DFT results

r2SCAN gives the 237Np Mössbauer spectrum of Ba2PtNpO6 [C2/m] a Np Mössbauer shift δ (w.r.t. NpAl₂) of -57 mm/s. r2SCAN gives neptunium-237 Mössbauer spectra of PbNpOsO₆ [#163] a Np Mössbauer shift δ (w.r.t. NpAl₂) of -32 mm/s. r2SCAN predicts that neptunium-237 Mössbauer spectra of ordered Sr₁.₅Ca₀.₅NpN₃ [#12] has a Np Mössbauer shift δ (w.r.t. NpAl₂) of -27 mm/s. r2SCAN predicts that the 237Np Mössbauer spectrum of Rb2TlNpO6 [I4/mmm] has a Np Mössbauer shift δ (w.r.t. NpAl₂) of -77 mm/s, an eQV_zz(Np) of -61.27 mm/s, a zz component of the Np electric-field-gradient tensor in its principal axis system of -31.3 ×10²¹ V/m² and an asymmetry parameter η of the Np EFG tensor of 0.00. r2SCAN predicts that neptunium-237 Mössbauer spectra of Cs₂TlNpCl₆ [#59] has a Np Mössbauer shift δ (w.r.t. NpAl₂) of 29 mm/s. r2SCAN predicts that the 237Np Mössbauer spectrum of CsAgNpCl6 [Imma] has a Np Mössbauer shift δ (w.r.t. NpAl₂) of -3 mm/s. r2SCAN predicts that the 237Np Mössbauer spectrum of Fr4NpO5 [I4] has a Np Mössbauer shift δ (w.r.t. NpAl₂) of -55 mm/s. r²SCAN+rVV10 gives the 237Np Mössbauer spectrum of Tl2BiNpS4 [P2/m] a Np Mössbauer shift δ (w.r.t. NpAl₂) of 20 mm/s. r²SCAN+rVV10 predicts that the 237Np Mössbauer spectrum of Na4CeNp3Te8 [R-3m] has a Np Mössbauer shift δ (w.r.t. NpAl₂) of 24 mm/s. r2SCAN predicts that neptunium-237 Mössbauer spectra of NaNpVCl₆ [#163] has a Np Mössbauer shift δ (w.r.t. NpAl₂) of 30 mm/s. r2SCAN gives neptunium-237 Mössbauer spectra of AcNpO₄ [#15] a Np Mössbauer shift δ (w.r.t. NpAl₂) of -28 mm/s.